tetragonal ZrMnAl2 [P4/mmm] was studied in DFT-r2SCAN, where its unit cell volume equals 66.24 Å³ and its number of atoms in the cell equals 4.

Within r2SCAN+rVV10, Mo [Im-3m] is found to have a unit cell volume (2 atoms) of 31.06 Å³.

Within DFT-r2SCAN, La3EuO4Se2 [Pm] is found to have a unit cell volume of 203.2 Å³, a number of atoms in the cell of 10 and a volume per atom of 20.32 Å³.

Within DFT-PBEsol, cubic ScAuSi [F-43m] is found to have a unit cell volume (12 atoms) of 229.0 Å³.

Within DFT-PBEsol, NaLiAl2O4 [C2/m] is found to have a unit cell volume of 142.5 Å³ and a number of formula units Z of 2.

Within PET-MAD-S 1.6 (machine-learned potential), HfTi3Si4 [Pmmm] is found to have a unit cell volume of 121.8 Å³, a number of formula units Z of 1 and a volume per atom of 15.22 Å³.

cubic TiCoCuIn [F-43m] was studied in DFT-r2SCAN, where its unit cell volume (16 atoms) equals 227.5 Å³.

MnFe [P4/mmm] was studied in DFT-r2SCAN (remark: doubtful), where its unit cell volume equals 20.36 Å³ and its number of atoms in the cell equals 2.

Within DFT-PBEsol, tetragonal SnGe2SiTe8 [P-4] (remark: doubtful: it relaxed to a cell whose proportions differ from the given one's by over 8%) is found to have a unit cell volume of 401.2 Å³ and a number of formula units Z of 1.

Sc2GaAl [Cmcm] was studied in DFT-r2SCAN, where its unit cell volume equals 311.0 Å³ and its number of formula units Z equals 4.

Sr2CaSnO [P4/mmm] was studied in DFT-HSE06, where its unit cell volume (Z = 1) equals 128.5 Å³.

hexagonal Lu2CN2O2 [P63/mmc] was studied in DFT-r2SCAN, where its unit cell volume equals 184.6 Å³, its number of formula units Z equals 2 and its volume per atom equals 13.19 Å³.